DFT-PBEsol run on NiCoIrSi6 (space group I4mm, #107) finished: unit-cell volume (18 atoms) = 243.7 Å³
r2SCAN+rVV10 run on BSe (space group Fm-3m, #225) finished: unit-cell volume = 103.4 Å³, number of formula units Z = 4
LAK run on CrTa2N3 (space group P-62m, #189) finished: conventional cell volume = 66.84 Å³, number of atoms in the cell = 6, volume per atom = 11.14 Å³
GFN1-xTB (tight binding) run on PtNbS4 (space group P2/m, #10) finished: unit cell volume (6 atoms) = 98.00 Å³, volume per atom = 16.33 Å³
DFT-PBE run on TiLi2S3 (space group C2/m, #12) finished: volume of the unit cell = 396.0 Å³, number of formula units Z = 4
DFT-PBEsol run on In5GaPAs5 (space group P3m1) finished: unit-cell volume = 322.3 Å³, number of atoms in the cell = 12
PET-OMat-S+D3(BJ) (machine-learned potential) run on Ga3PAsSb (space group Cm, #8) finished: unit cell volume = 570.4 Å³, number of formula units Z = 4
DFT (r2SCAN) run on Pt3Zn2O8 (space group C2/m, #12) finished: volume of the unit cell (Z = 2) = 300.6 Å³